## CuAlCl4 (I-4)
LDA results
unit cell volume (12 atoms): 261.3 Å³

## Hf3Ti2Ga3 (P63/mcm)
r2SCAN results
unit cell volume (Z = 2): 288.4 Å³

## Hf3Se2 (P63/mmc)
r2SCAN results
unit cell volume (10 atoms): 202.5 Å³

## Ce3Ni2B2N3 (I4/mmm)
PBE results
volume of the unit cell (Z = 2): 259.8 Å³

## LiInF4 (R-3m)
PET-MAD-S 1.6+D3(BJ) (machine-learned potential) results
unit-cell volume (hexagonal axes): 205.6 Å³
number of atoms in the cell: 18

## CdHg2TeSSe (P21)
GAM results
unit cell volume (12 atoms): 394.6 Å³

## double perovskite Ba2CaTeO6
PBEsol results
unit cell volume: 592.1 Å³
number of atoms in the cell: 40

## MgSr2Zn (P4/mmm)
r2SCAN results
cell volume V: 131.6 Å³
number of formula units Z: 1